Computed values

Si$_{57}$H$_{26}$N$_{17}$ glass (density 2.243 g/cm³)
functional: r2SCAN+rVV10
remark: a learned potential made the glass
glass-limit thermal conductivity at room temperature from Cahill's formula: 1.2 W/mK
Cahill–Pohl κ$_{min}$ in the high-temperature limit: 1.5 W/mK
longitudinal sound velocity: 7.32 km s⁻¹
v$_T$: 4.11 km s⁻¹

(NH4)2HAsO4 [P21/c]
functional: r2SCAN+rVV10
ΔE(VB1–VB2): 0.00 eV

Ba$_2$Pt$_3$O$_8$ [No. 166], at T = 300 K
functional: r2SCAN meta-GGA
cubic anharmonic force as a percentage of the harmonic force at classical thermal displacements: 14
4ph percentage of the scattering rate of heat-carrying modes: 3
coherence contribution to lattice thermal conductivity in percent: 2

LaCu$_2$Zn$_2$ [No. 139]
functional: r2SCAN meta-GGA
imaginary part of the dielectric constant due to interband transitions at 3 eV: 7.7
imaginary part of the dielectric constant due to interband transitions at 5 eV: 5.4

Sr$_3$Cu$_{11}$ [No. 71]
functional: r2SCAN meta-GGA
ρλ along the worst axis: 27.9 ×10⁻¹⁶ Ω m²

hafnium disulfide (0001)/copper antimony disulfide (001) heterostructure
functional: r2SCAN+rVV10 with HSE06 band edges
valence band offset E$_v$(HfS$_2$) − E$_v$(CuSbS$_2$): -0.875 eV
conduction band offset E$_c$(HfS$_2$) − E$_c$(CuSbS$_2$): -0.669 eV

BaAuSeF [No. 67], at T = 300 K
functional: r2SCAN meta-GGA
phonon frequency below which 50% of the heat is carried for a grain size of 100 nm: 46 cm-1
phonon frequency below which 90% of the heat is carried for a grain size of 100 nm: 187 cm-1

Li$_7$NbO$_6$ [No. 146], V$_{Li}$ center, 9b site (0.02, 0.73, 0.56), under growth conditions most favorable to the defect
functional: r2SCAN with HSE06 band edges
remark: further charges may be stable; The perfect crystal gains by a distortion that a defect or a carrier set off in another calculation, so it is probably unstable at 0 K, and these numbers are for the undistorted form
ΔH$_f$ (E$_F$ = E$_{VBM}$ + E$_g$/2): -0.04 eV